Computed values

| Formula | Space group | Method | Remark | Result |
|---|---|---|---|---|
| HfTi4VN6 | P4/mmm | HSE06 | - | calculated band gap 0.00 eV |
| Cr (110) deposited on SrO-terminated SrTiO3 (001) | - | r2SCAN+rVV10 | this method failed a lab check: a work of adhesion's change between two substrates | work of separation 1.01 J/m^2; adhesion work (no more than twice the surface energy of the metal) 1.01 J/m^2; contact angle 133 deg |